Within r2SCAN, tetragonal Sc5GaAl2 (I4/mcm) is found to have an energy above the convex hull of 65 meV per atom, an atomisation energy per atom of 4.18 eV per atom, a D(E_F) of 0.90 per eV per atom, a band-structure Sommerfeld coefficient γ_band of 16.96 mJ/(mol K²) and a theoretical density of 3.44 g/cc.
orthorhombic K3Hg4 (Immm) was studied in r2SCAN, where its energy above the convex hull equals 14 meV per atom, its atomisation energy per atom equals 0.90 eV per atom, its D(E_F) equals 0.50 per eV per atom, its band-structure Sommerfeld coefficient γ_band equals 8.33 mJ/(mol K²), its theoretical density equals 5.97 g/cc and its ΔE_f with SOC equals -0.291 eV per atom.